Computed values

[PBEsol+DMFT] Mn2Fe3Ni2 (C2/m), (100) surface, 4.9 Å film (remark: not the ground state): largest paramagnetic-state d-shell local moment at long times = 2.376 μ_B, max. instantaneous d moment = 2.760 μ_B
[PBEsol+DMFT] Ni2N (No. 60): largest paramagnetic-state d-shell local moment at long times = 0.125 μ_B, max. instantaneous d moment = 1.108 μ_B, quasiparticle mass renormalization = 1.418